[r2SCAN] orthorhombic Mg2RuGa3 (Cmcm): ε″ (interband, 3 eV) = 19, ε″ (interband, 5 eV) = 10
[r2SCAN] Hf2Pd3Pt3 (Pmmm): ε″ (interband, 0.5 eV) = 2.5, ε″ (interband, 0.75 eV) = 1.9, ε″ (interband, 1 eV) = 4.4, ε″ (interband, 1.25 eV) = 11, ε″ (interband, 1.5 eV) = 17, ε″ (interband, 2 eV) = 36
[r2SCAN] orthorhombic Ba2AgAu (Amm2): ε″ (interband, 3 eV) = 4.0, ε″ (interband, 5 eV) = 4.0
[r2SCAN] monoclinic Ta2Ni3Pt4 (C2/m): ε″ (interband, 3 eV) = 23, ε″ (interband, 5 eV) = 9.0
[r2SCAN] orthorhombic BaPdAl (Pbcm): ε″ (interband, 3 eV) = 8.6, ε″ (interband, 5 eV) = 4.8
[r2SCAN] orthorhombic Mg14NiSn (Amm2): ε″ (interband, 0.5 eV) = 145, ε″ (interband, 0.75 eV) = 95, ε″ (interband, 1 eV) = 74, ε″ (interband, 1.25 eV) = 59, ε″ (interband, 1.5 eV) = 40, ε″ (interband, 2 eV) = 18
[r2SCAN+rVV10] Sr2Bi3 (Pnna): ε″ (interband, 0.5 eV) = 26, ε″ (interband, 0.75 eV) = 19, ε″ (interband, 1 eV) = 18, ε″ (interband, 1.25 eV) = 18, ε″ (interband, 1.5 eV) = 21, ε″ (interband, 2 eV) = 15
[r2SCAN] tetragonal MgZnGe (P4/nmm): ε″ (interband, 0.5 eV) = 17, ε″ (interband, 0.75 eV) = 12, ε″ (interband, 1 eV) = 10, ε″ (interband, 1.25 eV) = 6.2, ε″ (interband, 1.5 eV) = 4.8, ε″ (interband, 2 eV) = 12
[r2SCAN] tetragonal HoRu4B4 (I41/acd): ε″ (interband, 3 eV) = 18, ε″ (interband, 5 eV) = 8.7
[r2SCAN] tetragonal SrLa2MgIr (P4/mmm): ε″ (interband, 0.5 eV) = 46, ε″ (interband, 0.75 eV) = 35, ε″ (interband, 1 eV) = 26, ε″ (interband, 1.25 eV) = 25, ε″ (interband, 1.5 eV) = 18, ε″ (interband, 2 eV) = 15
[r2SCAN+rVV10] orthorhombic La3SbTe2 (Immm): ε″ (interband, 3 eV) = 6.4, ε″ (interband, 5 eV) = 9.3
[r2SCAN] monoclinic Ni2Ru2Rh (C2/m): ε″ (interband, 3 eV) = 19, ε″ (interband, 5 eV) = 5.4
[r2SCAN] tetragonal LaMg2AuGe (I4mm): ε″ (interband, 3 eV) = 12, ε″ (interband, 5 eV) = 7.2
[r2SCAN] tetragonal HfGa2Ge (I4/mmm): ε″ (interband, 3 eV) = 24, ε″ (interband, 5 eV) = 9.4
[r2SCAN] monoclinic Na2PdPb (C2/m): ε″ (interband, 3 eV) = 7.2, ε″ (interband, 5 eV) = 3.4
[r2SCAN] tetragonal SrRhPtGe2 (I-4m2): ε″ (interband, 3 eV) = 13, ε″ (interband, 5 eV) = 6.1
[r2SCAN] orthorhombic Nb12IrPt3 (Pmmm): ε″ (interband, 0.5 eV) = 124, ε″ (interband, 0.75 eV) = 87, ε″ (interband, 1 eV) = 61, ε″ (interband, 1.25 eV) = 51, ε″ (interband, 1.5 eV) = 47, ε″ (interband, 2 eV) = 36
[r2SCAN] tetragonal FeRh4Zn2Si (P4/mmm): ε″ (interband, 3 eV) = 18, ε″ (interband, 5 eV) = 6.5
[r2SCAN] EuFe4Al8 (I4/mmm): ε″ (interband, 3 eV) = 16, ε″ (interband, 5 eV) = 12
[r2SCAN] monoclinic Y2Rh2In3 (C2/m): ε″ (interband, 0.5 eV) = 54, ε″ (interband, 0.75 eV) = 46, ε″ (interband, 1 eV) = 35, ε″ (interband, 1.25 eV) = 22, ε″ (interband, 1.5 eV) = 17, ε″ (interband, 2 eV) = 13
[r2SCAN] tetragonal CsCo2P2 (I4/mmm): ε″ (interband, 3 eV) = 5.7, ε″ (interband, 5 eV) = 4.2
[r2SCAN] tetragonal SmTiGe (I4/mmm): ε″ (interband, 0.5 eV) = 22, ε″ (interband, 0.75 eV) = 21, ε″ (interband, 1 eV) = 20, ε″ (interband, 1.25 eV) = 17, ε″ (interband, 1.5 eV) = 18, ε″ (interband, 2 eV) = 18
[r2SCAN+rVV10] tetragonal Au2SiTe4 (I-42m): ε″ (interband, 3 eV) = 9.2, ε″ (interband, 5 eV) = 7.2
[r2SCAN] ScCu4Zn2 (I4/mmm): ε″ (interband, 0.5 eV) = 97, ε″ (interband, 0.75 eV) = 44, ε″ (interband, 1 eV) = 37, ε″ (interband, 1.25 eV) = 28, ε″ (interband, 1.5 eV) = 19, ε″ (interband, 2 eV) = 13
[r2SCAN] Sc8C3O3N (R-3m): ε″ (interband, 0.5 eV) = 13, ε″ (interband, 0.75 eV) = 3.7, ε″ (interband, 1 eV) = 5.8, ε″ (interband, 1.25 eV) = 6.1, ε″ (interband, 1.5 eV) = 8.1, ε″ (interband, 2 eV) = 6.0
[r2SCAN] orthorhombic VWRhPt (Pmmm): ε″ (interband, 3 eV) = 23, ε″ (interband, 5 eV) = 11
[r2SCAN] hexagonal Ta4AlC2As (P-6m2): ε″ (interband, 3 eV) = 18, ε″ (interband, 5 eV) = 10
[r2SCAN] RuCuZn (P4/nmm): ε″ (interband, 3 eV) = 23, ε″ (interband, 5 eV) = 7.2
[r2SCAN] rhombohedral Ti5CO2N2 (R-3m): ε″ (interband, 3 eV) = 3.0, ε″ (interband, 5 eV) = 5.4
[r2SCAN] orthorhombic Sr2Pd2Sn (Fdd2): ε″ (interband, 3 eV) = 7.4, ε″ (interband, 5 eV) = 4.8
[r2SCAN] orthorhombic La3Rh3Sn (Cmcm): ε″ (interband, 0.5 eV) = 68, ε″ (interband, 0.75 eV) = 36, ε″ (interband, 1 eV) = 26, ε″ (interband, 1.25 eV) = 24, ε″ (interband, 1.5 eV) = 21, ε″ (interband, 2 eV) = 18
[r2SCAN] CaCo2P2 (P-3m1): ε″ (interband, 3 eV) = 4.5, ε″ (interband, 5 eV) = 7.1